{"formula": "CoPd3", "sg": "Pm-3m", "xc": "DFT-r2SCAN", "formation enthalpy [eV per atom]": 0.01}
{"formula": "Pr3Co11B4", "sg": "P6/mmm", "xc": "DFT-r2SCAN", "formation enthalpy [eV per atom]": -0.16}
{"formula": "In2GaAlSb4", "sg": "P-4m2", "xc": "DFT (LDA)", "formation enthalpy [eV per atom]": -0.09}
{"formula": "SrPbCdO4", "sg": "P2/m", "xc": "DFT-r2SCAN", "formation enthalpy [eV per atom]": -1.72}
{"formula": "Mg10Si3O14(OH)4", "sg": "Pnn2", "xc": "SCAN", "formation enthalpy [eV per atom]": -2.75, "measured": "Mg10Si3O14(OH)4 (superhydrous B, Pnnm): formation enthalpy = -9328 kJ/mol (298 K, drop-solution calorimetry)"}
{"formula": "chalcopyrite LiInTe2", "xc": "DFT-r2SCAN", "formation enthalpy [eV per atom]": -0.78}
{"formula": "Ni5Pd2Pt5", "sg": "C2/m", "xc": "DFT-r2SCAN", "formation enthalpy [eV per atom]": -0.07}
{"formula": "Sr3FeRhO7", "sg": "I4mm", "xc": "DFT-r2SCAN", "formation enthalpy [eV per atom]": -2.23}
{"formula": "CsAm2Cl8", "sg": "C2/m", "xc": "r2SCAN+rVV10", "formation enthalpy [eV per atom]": -2.21}
{"formula": "RbAlThS4", "sg": "P21/m", "xc": "r2SCAN+rVV10", "formation enthalpy [eV per atom]": -1.83}
{"formula": "Rb3Sc3UTe8", "sg": "R-3m", "xc": "r2SCAN+rVV10", "formation enthalpy [eV per atom]": -1.37}
{"formula": "AgCN", "sg": "P6mm", "xc": "r2SCAN+D3(BJ)", "remark": "doubtful: it relaxed to a cell whose proportions differ from the given one's by over 8%", "formation enthalpy [eV per atom]": 0.46, "measured": "AgCN (trigonal, R3m): formation enthalpy = 146 kJ/mol (298 K)"}
{"formula": "Y0.5Sc0.5S", "sg": "Fm-3m", "case": "chemically disordered alloy", "xc": "DFT-r2SCAN", "formation enthalpy [eV per atom]": -2.16}
{"formula": "Ir3CuAl4", "sg": "I4/mmm", "case": "I4/mmm ordering, 42% unlike pairs", "xc": "DFT-PBEsol", "formation enthalpy [eV per atom]": -0.75}
{"formula": "AgCuIn2S4", "sg": "Ama2", "xc": "DFT-r2SCAN", "formation enthalpy [eV per atom]": -0.57}
{"formula": "WNbFe", "sg": "Imma", "xc": "DFT-HSE06", "remark": "doubtful", "formation enthalpy [eV per atom]": 0.44}
{"formula": "Li3CoO4", "sg": "Cmmm", "xc": "DFT-r2SCAN", "remark": "not the ground state", "formation enthalpy [eV per atom]": -1.65}
{"formula": "Tl3MnHf2Se6", "sg": "C2/m", "xc": "r2SCAN+rVV10", "formation enthalpy [eV per atom]": -1.03}
{"formula": "SrRuGa2", "sg": "R-3m", "xc": "DFT-r2SCAN", "formation enthalpy [eV per atom]": -0.39}
{"formula": "LaCuW2O8", "sg": "P-1", "xc": "DFT-r2SCAN", "formation enthalpy [eV per atom]": -2.46}
{"formula": "In2Ga3N5", "sg": "Cmc21", "xc": "DFT-r2SCAN", "formation enthalpy [eV per atom]": -0.41}
{"formula": "BaCuSF", "sg": "P4/nmm", "xc": "MS2", "formation enthalpy [eV per atom]": -2.08}
{"formula": "Ga2Al2Te3S3", "sg": "Cm", "xc": "rVV10", "formation enthalpy [eV per atom]": -0.61}
{"formula": "Cr5B4", "sg": "Pmmn", "xc": "DFT-r2SCAN", "formation enthalpy [eV per atom]": -0.36}
{"formula": "Tl(HF)2(AsF6)F2", "sg": "P21/c", "xc": "r2SCAN+rVV10", "formation enthalpy [eV per atom]": -2.05}
{"formula": "Sc2Se3", "sg": "P21/m", "xc": "DFT-PBEsol", "formation enthalpy [eV per atom]": -1.69}
{"formula": "NaCdPS4", "sg": "I-4", "xc": "DFT-r2SCAN", "formation enthalpy [eV per atom]": -0.74}
{"formula": "CsMg4SbBi2", "sg": "P4/mmm", "xc": "DFT (LDA)", "formation enthalpy [eV per atom]": -0.46}
{"formula": "TaMo3N4", "sg": "P-3m1", "xc": "MACE-MPA-0 (machine-learned potential)", "formation enthalpy [eV per atom]": -0.54}
{"formula": "MgPdTeO6", "sg": "P-31c", "xc": "DFT-r2SCAN", "formation enthalpy [eV per atom]": -1.34}
{"formula": "Sc3VPt12", "sg": "P4/mmm", "xc": "DFT-r2SCAN", "formation enthalpy [eV per atom]": -0.97}
{"formula": "CuCo2O4", "sg": "P21/c", "xc": "r2SCAN+U", "formation enthalpy [eV per atom]": -1.05}